Compound, Symmetry, Theory, Linear specific heat coefficient [mJ/(mol K²)]
LaAgIn5, P4/mmm, PBEsol with the coupling to phonons, 10.94